Simulation summary

* orthorhombic Ga2Zn2Ca3 [#57]: r²SCAN states at the Fermi level 0.36 per eV per atom
* tetragonal Hg3MgS4 [#121]: HSE theoretical least direct gap 1.35 eV, theoretical band gap with spin-orbit coupling 1.34 eV
* TaV5 [Cmmm]: r²SCAN volume 14.1 Å³/atom
* single-layer MoSSe (Se side down) on a tantalum(110) electrode: r2SCAN+rVV10 unrelaxed work of separation 1.83 J/m², spacing 2.37 Å, work function of the contact 4.97 eV, change of vacuum level on adding the sheet 0.260 eV